DFT results

tetragonal AlHf2Ti in No. 123 (at the lattice parameters of HgHf2Ti) was studied in MACE-MPA-0 (machine-learned potential) (remark: without LO-TO splitting), where its ω_max(Γ) equals 211 cm-1.
Within r2SCAN+D3(BJ), rhombohedral NiTe (nickel(II) telluride) in No. 166 (remark: without LO-TO splitting) is found to have an ω_max(Γ) of 248 cm-1.
Within SevenNet-0 (machine-learned potential), MnFeCo2Pd4 in Pmm2 (remark: without LO-TO splitting) is found to have an ω_max(Γ) of 221 cm-1.
Within HSEsol+SOC, tetragonal Ta2NbRu in No. 123 ((100)-plane biaxial strain: -2.25%) (remark: without LO-TO splitting) is found to have an ω_max(Γ) of 278 cm-1.
monoclinic Na2PbGeSe4 in No. 8 (+2.25% equibiaxial strain in (010), other strain components zero) was studied in HSE06 (remark: without LO-TO splitting), where its ω_max(Γ) equals 277 cm-1.
tetragonal NiAu4Cu in No. 123 was studied in SevenNet-l3i5 (machine-learned potential) (remark: without LO-TO splitting), where its ω_max(Γ) equals 166 cm-1.
Within HSEsol, CaNb2Pt2 in I4/mmm (remark: without LO-TO splitting) is found to have an ω_max(Γ) of 216 cm-1.
Within PET-OMat-S (machine-learned potential), Er3Sb2Te in P-3m1 (remark: without LO-TO splitting) is found to have an ω_max(Γ) of 151 cm-1.
orthorhombic Te2SO4F6 in No. 19 was studied in r²SCAN (remark: without LO-TO splitting), where its ω_max(Γ) equals 1144 cm-1.
Within r2SCAN+rVV10, orthorhombic RbI3 (rubidium triiodide) in No. 62 (remark: without LO-TO splitting) is found to have an ω_max(Γ) of 155 cm-1.
trigonal KScCdF6 in No. 149 was studied in PET-MAD-S 1.6 (machine-learned potential) (remark: without LO-TO splitting), where its ω_max(Γ) equals 482 cm-1.
monoclinic Sr2Ag(AsO4)2 in No. 12 was studied in r²SCAN (remark: without LO-TO splitting), where its ω_max(Γ) equals 887 cm-1.